orthorhombic La2AgAu (Pmn2_1, #31) by DFT (r2SCAN) → states at Fermi level with spin-orbit coupling 0.62 per eV per atom
Sn2Te3 (Pnma) by r²SCAN+rVV10 → states at Fermi level with spin-orbit coupling 0.10 per eV per atom
tetragonal Pt7SnSi2 (I4/mmm, #139) by DFT (r2SCAN) → states at Fermi level with spin-orbit coupling 0.33 per eV per atom
cubic HfGe (Fm-3m, #225) by DFT (r2SCAN) → states at Fermi level with spin-orbit coupling 0.22 per eV per atom
cubic Mg7Bi (Fm-3m, #225) by DFT (r2SCAN) → states at Fermi level with spin-orbit coupling 0.40 per eV per atom
Ba2Sn3Sb (Fmmm) by DFT (r2SCAN) → states at Fermi level with spin-orbit coupling 0.42 per eV per atom
tetragonal Sc5Ni2PtIn2 (P4/mbm, #127) by DFT (r2SCAN) → states at Fermi level with spin-orbit coupling 0.65 per eV per atom
tetragonal Co8Au (I4/mmm, #139) by DFT (r2SCAN) → states at Fermi level with spin-orbit coupling 0.63 per eV per atom